Calculated properties

ScFe2 (No. 227), (110) face, terminated by a half-occupied layer of Fe, with ScFe beneath; r²SCAN; magnetization integrated within the sphere around each topmost Fe atom: 2.88 μB; magnetization integrated within the sphere around each topmost Sc atom: 0.61 μB
Co2TaAl (No. 225), (100) face, terminated by a half-occupied layer of Co, with TaAl beneath; r²SCAN; magnetization integrated within the sphere around each topmost Co atom: 0.98 μB
VAuGa (No. 129), (100) face, VAuGa-terminated, with VAuGa beneath; r²SCAN; magnetization integrated within the sphere around each topmost V atom: 2.18 μB
Sr2CoOsO6 (I4/m), (101) surface, ending in half a plane of Co over O; r²SCAN; magnetization integrated within the sphere around each topmost Co atom: 2.29 μB; magnetization integrated within the sphere around each topmost Os atom: 0.75 μB
Na2UF6 (No. 147), (10-10) face, terminated by a half-occupied layer of Na, with 2 F beneath; r²SCAN+U; magnetization integrated within the sphere around each topmost U atom: 1.63 μB
ZrAg2 (No. 139), (110) face, ZrAg2-terminated, with ZrAg2 beneath; r²SCAN; magnetization integrated within the sphere around each topmost Zr atom: 0.46 μB
wolframite-type MnMoO4, (001) face, O-terminated, with O beneath; r²SCAN+U; magnetization integrated within the sphere around each topmost Mn atom: 4.03 μB
Fe3Ni2Pd (No. 65), (131) face, Fe3Ni2Pd-terminated, with Fe3Ni2Pd beneath; r²SCAN; magnetization integrated within the sphere around each topmost Fe atom: 3.19 μB; magnetization integrated within the sphere around each topmost Ni atom: 0.82 μB; magnetization integrated within the sphere around each topmost Pd atom: 0.32 μB